Computed values

HSE predicts that K2MnCr2Te6 [C2/m] has a computed band gap of 0.00 eV.

r²SCAN gives Fe7Zr4Si [R-3m] a computed band gap of 0.00 eV.

When LiCl (Fm-3m) is measured, the band gap is 9.4 eV (rock salt, mostly low-temperature values). DD-RSH-CAM predicts that rock-salt LiCl [Fm-3m] (geometry: r2SCAN) has a computed band gap of 9.72 eV.

r2SCAN+rVV10 predicts that Rb2KScI6 [Fm-3m] has a computed band gap of 2.69 eV.